{"compound": "CuCdGaS₃", "space_group": "Cc", "method": "r²SCAN+rVV10", "magnetic moment [μB per formula unit]": 0.00}
{"compound": "Be2GeSiN4", "space_group": "Pc", "method": "DFT (r2SCAN)", "net magnetic moment [μB per formula unit]": 0.00}
{"compound": "TlPbCo2GeO4(PO4)", "space_group": "P21", "method": "r²SCAN+U", "total magnetic moment [μB/formula unit]": 0.00}
{"compound": "Rh₇Sn₃", "space_group": "C2/m", "method": "DFT (r2SCAN)", "total spin moment [μB per formula unit]": 0.00}
{"compound": "Sc₂MgHf", "space_group": "Pmm2", "method": "DFT (r2SCAN)", "remark": "the magnetic order is undecided", "net moment per formula unit [μB]": 0.00}
{"compound": "Na₇Lu₈AuS₁₆", "space_group": "C2", "method": "DFT (r2SCAN)", "total spin moment [μB per formula unit]": 0.00}
{"compound": "MgMnO₂", "space_group": "R-3m", "method": "r²SCAN+U", "total magnetic moment [μB/formula unit]": 0.00}
{"compound": "(NO₂)ClF₆", "space_group": "Cmmm", "method": "r²SCAN+rVV10", "magnetic moment per formula unit [μB]": 0.00}
{"compound": "Ra2ThSbO6", "space_group": "R-3", "method": "DFT (r2SCAN)", "magnetic moment [μB/formula unit]": 0.00}
{"compound": "BaHgPb", "space_group": "C2/m", "method": "r²SCAN+rVV10", "total magnetic moment per formula unit [μB]": 0.00}
{"compound": "rutile-type OsO₂", "method": "revPBE+D3", "magnetic moment [μB per formula unit]": 0.00}
{"compound": "beta-TeVO₄", "method": "PBE+U", "total spin moment [μB per formula unit]": 1.00}
{"compound": "TaP₂", "space_group": "C2/m", "method": "DFT (r2SCAN)", "magnetic moment per formula unit [μB]": 0.00}
{"compound": "CuHgTeI", "space_group": "Pmma", "method": "HSE06+D3", "net moment per formula unit [μB]": 0.00}
{"compound": "NbMoO5Cl", "space_group": "Pm", "method": "optB86b-vdW", "net moment [μB/formula unit]": 0.00}
{"compound": "InVSbF₆", "space_group": "P3", "method": "r²SCAN+U+rVV10", "net moment [μB/formula unit]": 3.00}
{"compound": "K₂AgFeF₆", "space_group": "Fm-3m", "method": "r²SCAN+U", "net magnetic moment [μB per formula unit]": 0.00}
{"compound": "CdMnSe2", "space_group": "Cm", "method": "LAK", "net magnetic moment per formula unit [μB]": 0.00}
{"compound": "Li₃EuMoN₄", "space_group": "I222", "method": "DFT (r2SCAN)", "net magnetic moment [μB per formula unit]": 6.00}
{"compound": "La₂Zn₅Al", "space_group": "Cmcm", "method": "r²SCAN+rVV10", "magnetic moment [μB/formula unit]": 0.00}
{"compound": "V₂CAs MAX phase", "method": "r²SCAN+D4", "net moment per formula unit [μB]": 0.00}
{"compound": "Li₂In₃Ge₃", "space_group": "P3m1", "method": "DFT (r2SCAN)", "magnetic moment [μB per formula unit]": 0.00}
{"compound": "NbFeNiGa", "space_group": "I-4m2", "method": "DFT (r2SCAN)", "remark": "other calculations of this phase find no net moment", "net moment [μB per formula unit]": 2.00}
{"compound": "CuCd2ScTe4", "space_group": "R3m", "method": "DFT (r2SCAN)", "net moment per formula unit [μB]": 0.00}